Calculated properties

Crystal & Space group & System & Method & Result \\
\hline
tetragonal NaCdPO$_{4}$ & I$\bar{4}$ & - & DFT-r2SCAN & lowest optical phonon frequency at Γ (imaginary shown as negative) 102.7 1/cm; ε$_{∞}$ (isotropic average) 2.455; orientationally averaged refractive index in the long-wavelength limit 1.567; linear birefringence (e-ray index minus o-ray index) 0.001 \\
hexagonal Ni$_{3}$Ge & P6$_{3}$/mmc & uniaxial strain ε = +2.4% along [1$\bar{1}$00] & DFT (LDA) & lowest optical phonon frequency at Γ (imaginary shown as negative) 33.08 1/cm \\
tetragonal Zr$_{2}$SiGeO$_{8}$ & I$\bar{4}$m2 & under biaxial strain of +2% in the (110) plane, other dimensions fixed & DFT-r2SCAN & lowest optical phonon frequency at Γ (imaginary shown as negative) 151.2 1/cm; ε$_{∞}$ (isotropic average) 4.066; orientationally averaged refractive index in the long-wavelength limit 2.016 \\
Fe5Ir & C2/m & - & DFT-r2SCAN & lowest optical phonon frequency at Γ (imaginary shown as negative) 138.2 1/cm \\